DFT results

[HSE] Ga-for-Ge/Si substitution at the NiSi₀.₅Ge₀.₅(010)/Si₀.₅Ge₀.₅(001) heterointerface, areal density 1.62 × 10¹⁴ cm⁻² (remark: an idealized interface; the same calculation in r2SCAN failed its lab check): energy change on moving the impurity from the main interface site to the Si site in the bulk of Si₀.₅Ge₀.₅ = 1.07 eV, energy of the impurity replacing Ge in the third atomic layer of Si₀.₅Ge₀.₅ with respect to the main interface site = 0.75 eV, energy of the impurity replacing Ge in the third atomic layer of NiSi₀.₅Ge₀.₅ with respect to the main interface site = 0.00 eV, energy change on moving the impurity from the main interface site to the Ge site in the bulk of NiSi₀.₅Ge₀.₅ = 0.02 eV
[HSE] Se substituting for As or P at the In₀.₅Al₀.₅As/InP(001) interface, areal density 1.43 × 10¹⁴ cm⁻²: energy change on moving the impurity from the main interface site to the P site in the bulk of InP = 0.00 eV, relative energy E_rel at the phosphorus site in the 4th atomic plane of InP (main interface site as reference) = 0.00 eV, energy change on moving the impurity from the main interface site to the P site in the second atomic layer of InP = 0.00 eV, energy change on moving the impurity from the main interface site to the As site in the bulk of In₀.₅Al₀.₅As = 0.09 eV
[HSE] N in place of P at the interface of In0.5Al0.5P on In0.5Ga0.5P(001), 1.55×10¹⁴ per cm²: energy change on moving the impurity from the main interface site to the P site in the bulk of In₀.₅Ga₀.₅P = 0.60 eV, energy change on moving the impurity from the main interface site to the P site in the second atomic layer of In₀.₅Al₀.₅P = 0.00 eV, energy change on moving the impurity from the main interface site to the P site in the bulk of In₀.₅Al₀.₅P = 0.00 eV
[HSE] Ga substituting for Si at the NiSi(010)/Si(001) interface, areal density 1.69 × 10¹⁴ cm⁻² (remark: an idealized interface; the same calculation in r2SCAN failed its lab check): energy difference ΔE for Si-site substitution in bulk-like Si, measured from the main interface site = 1.23 eV, relative energy (Si site in the 3rd Si atomic layer vs. main interface site) = 0.74 eV, energy change on moving the impurity from the main interface site to the Si site in the second atomic layer of NiSi = 0.00 eV, energy of the impurity replacing Si in the third atomic layer of NiSi with respect to the main interface site = 0.08 eV, energy change on moving the impurity from the main interface site to the Si site in the bulk of NiSi = 0.23 eV
[r²SCAN] In in place of Ge or Si at the interface of Ge on Si0.25Ge0.75(001), 1.59×10¹⁴ per cm² (remark: the alloy is an ordered stand-in): energy change on moving the impurity from the main interface site to the Ge site in the bulk of Si₀.₂₅Ge₀.₇₅ = 0.13 eV, energy change on moving the impurity from the main interface site to the Si site in the bulk of Si₀.₂₅Ge₀.₇₅ = 0.11 eV, energy at the Si site in the sixth atomic layer of Si₀.₂₅Ge₀.₇₅ relative to the main interface site = 0.11 eV, energy of the impurity replacing Ge in the third atomic layer of Si₀.₂₅Ge₀.₇₅ with respect to the main interface site = 0.14 eV, energy change on moving the impurity from the main interface site to the Ge site in the second atomic layer of Si₀.₂₅Ge₀.₇₅ = 0.12 eV, energy on the Ge site in the first atomic layer of Si₀.₂₅Ge₀.₇₅ relative to the main interface site = 0.09 eV
[HSE] Ge_Al, Ge_Ga or Ge_In at the In₀.₅Al₀.₅As/In₀.₅Ga₀.₅As(001) interface, areal density 1.44 × 10¹⁴ cm⁻²: energy change on moving the impurity from the main interface site to the In site in the bulk of In₀.₅Ga₀.₅As = -0.01 eV, relative energy E_rel at the indium site in the 4th atomic plane of In₀.₅Ga₀.₅As (main interface site as reference) = 0.00 eV, energy change on moving the impurity from the main interface site to the In site in the second atomic layer of In₀.₅Ga₀.₅As = 0.01 eV, energy change on moving the impurity from the main interface site to the In site in the bulk of In₀.₅Al₀.₅As = 0.08 eV
[HSE] platinum substitution for titanium at the TiN(001)/InP(001) interface, areal density 1.43 × 10¹⁴ cm⁻² (remark: the contact is strongly strained; an idealized interface; the same calculation in r2SCAN failed its lab check on Si and Ge): ΔE_site (Ti-substitutional, at interface, main interface site = 0) = 0.00 eV, energy change on moving the impurity from the main interface site to the Ti site in the bulk of TiN = 4.49 eV
[HSE] Ga substituting for Si at the Sc₃Si₅(11-20)/Si(001) interface, areal density 1.12 × 10¹⁴ cm⁻² (remark: a lone dopant may differ; an idealized interface; the same calculation in r2SCAN failed its lab check): energy difference ΔE for Si-site substitution in bulk-like Si, measured from the main interface site = 1.22 eV, relative energy (Si site in the 3rd Si atomic layer vs. main interface site) = 0.46 eV, ΔE (substituting for Si in Si atomic layer 2, relative to the main interface site) = 0.15 eV, site energy w.r.t. the main interface site (substitutional, 1st Si atomic layer) = 0.00 eV, energy change on moving the impurity from the main interface site to the Si site in the bulk of Sc₃Si₅ = 0.05 eV
[r²SCAN] Zr in place of Ni at the interface of NiSi(001) on Si(001), 1.12×10¹⁴ per cm² (remark: another sort of site lies lower; the contact is strongly strained; an idealized interface; this method failed its lab check): energy of an interstitial in Si away from the interface, relative to the main interface site = 3.80 eV, energy of the impurity replacing Ni in the third atomic layer of NiSi with respect to the main interface site = 0.00 eV, relative energy E_rel at the nickel site in the 4th atomic plane of NiSi (main interface site as reference) = 0.49 eV, energy change on moving the impurity from the main interface site to the Ni site in the bulk of NiSi = 2.51 eV, energy change on moving the impurity from the main interface site to the Si site in the bulk of NiSi = 2.13 eV
[r²SCAN] C substituting for Ge or Si at the SiO₂/Si₀.₅Ge₀.₅(001) interface, areal density 1.62 × 10¹⁴ cm⁻² (remark: energies inside the oxide are probably several eV too high; an idealized interface; this method failed its lab check): energy on the Si site in the first atomic layer of Si₀.₅Ge₀.₅ relative to the main interface site = 3.51 eV, energy change on moving the impurity from the main interface site to the O site in the bulk of SiO₂ = 3.11 eV, energy change on moving the impurity from the main interface site to the Si site in the bulk of SiO₂ = 5.51 eV
[r²SCAN] B substituting for Ga or In at the In₀.₂₅Ga₀.₇₅As/GaAs(001) interface, areal density 1.56 × 10¹⁴ cm⁻²: energy change on moving the impurity from the main interface site to the Ga site in the bulk of In₀.₂₅Ga₀.₇₅As = 0.08 eV, energy change on moving the impurity from the main interface site to the In site in the bulk of In₀.₂₅Ga₀.₇₅As = 0.00 eV
[HSE] aluminum occupying the gallium site at the boundary between the InAs layer and the underlying GaSb(001), areal density 1.33 × 10¹⁴ cm⁻²: energy change on moving the impurity from the main interface site to the Ga site in the bulk of GaSb = 0.02 eV, relative energy E_rel at the gallium site in the 4th atomic plane of GaSb (main interface site as reference) = 0.02 eV, energy change on moving the impurity from the main interface site to the Ga site in the second atomic layer of GaSb = 0.00 eV